DFT results

MgIr4Ga3 (P4/mmm) | r2SCAN | mean Bader basin volume (Mg) 4.6 Å³ | mean Bader basin volume (Ir) 19.2 Å³ | mean Bader basin volume (Ga) 9.9 Å³